First-principles data

SevenNet-l3i5 (machine-learned potential) run on chalcopyrite AgAlSe2, -0.5% (001) biaxial strain finished: strain energy = 0.189 meV per atom, mean in-plane stress (negative in compression) = -0.240 GPa
DFT (r2SCAN) run on MgGa2GeN4 (I-42m), -1% uniaxial strain along [001] finished: strain energy = 0.471 meV per atom, σ (uniaxial, tension positive) = -1.287 GPa
DFT (PBEsol) run on ordered In0.75Ga0.125Al0.125N (#156), under biaxial strain of +2.4% in the (0001) plane, other dimensions fixed finished: strain energy = 16.53 meV per atom, mean in-plane stress (negative in compression) = 7.581 GPa
Tersoff (force field) run on 2H-SiC (#186), +2.4% [1-100] uniaxial strain, lateral dimensions fixed finished: strain energy = 8.820 meV per atom, σ (uniaxial, tension positive) = 11.22 GPa